Crystal, Symmetry, System, Functional, Remark, Theoretical band gap [eV], expt.
Sn4GaS8, F-43m, -, DFT-HSE06, -, 0.00, -
Sc4PtGa3, Pmm2, -, DFT-r2SCAN, -, 0.00, -
SrGaTaSe5, C2/c, -, DFT-HSE06, -, 0.28, -
Ba2ZnB6O12, P-1, -, DFT-HSE06, -, 6.03, -
AuGaTe2, P1, +1% biaxial strain in the (001) plane, M08-SO, -, 2.60, -
Mn2O(PO4), Pnnm, -, DFT-HSE06, -, 1.78, -
Cs2AuH5, I4mm, (001)-plane biaxial strain: -2%, optB88-vdW, -, 1.28, -
wurtzite indium antimonide, -, (0001)-plane biaxial strain: -3%, B3PW91, "doubtful: the run may have ended in a false, metastable or unconverged electronic or spin state", 0.00, "unstrained InSb (zincblende, F-43m): band gap = 0.17 eV (300 K)"
V3MoSi2, Cmmm, -, DFT-HSE06, -, 0.00, -
C2H3AuClN, P2_1/m, -, DFT (LDA), -, 2.68, -
AgHf2O3(BO3), P-1, -, DFT-HSE06, -, 3.91, -
PS3F, Pc, -, DFT-HSE06, -, 3.14, -
Ca8RhAg2, C2/m, -, DFT-r2SCAN, -, 0.00, -
MnAl2, P4/mmm, on the lattice of MnGa2, DFT-r2SCAN, -, 0.00, -
Hf2S (dihafnium sulfide), P6_3/mmc, (10-10)-plane biaxial strain: -1.2%, DFT-PBEsol, -, 0.00, -
Sr3Mo2N6, Imm2, -, DFT-HSE06, -, 2.01, -
SrPdPuSe3, Cmcm, -, DFT-HSE06, -, 0.00, -
BaYCr2O8, C2, -, DFT-HSE06, -, 1.75, -
RaBe(PO4)F, Cc, -, DFT-HSE06, -, 7.62, -
RbCe2O4, Cmcm, -, DFT-HSE06, -, 0.37, -
ordered Na1.5Li0.5CeS3, C2/m, -, DFT-HSE06, -, 2.45, -
MnCu14In, Amm2, -, DFT-r2SCAN, -, 0.00, -
K2PdSe10, Pbam, -, revPBE+D3, -, 0.55, -
CsRbTcO4, P21/m, -, DFT-HSE06, -, 1.83, -
TaNb12Al3, Pmmm, -, DFT-r2SCAN, -, 0.00, -
AlSiCN, Pmn2_1, -, an optimally tuned hybrid, -, 4.52, -
ordered CdS0.6Se0.4, Immm, -, DFT-PBEsol, -, 0.00, -
ordered GaSb0.5As0.5, Pmn2_1, -, r2SCANh, -, 0.63, "GaSb0.5As0.5 (alloy, F-43m): band gap = 0.81 eV"
BeZnSTe, R3m, uniaxial [0001] strain of +1.6%, DFT-HSE06, -, 1.63, -
Cs2CuBrCl3, I4mm, -, DFT-HSE06, -, 0.75, -
Mg2Ir, I4/mcm, -, DFT-r2SCAN, -, 0.00, -
Cs2AgPtO4, Amm2, -, DFT-HSE06, -, 1.33, -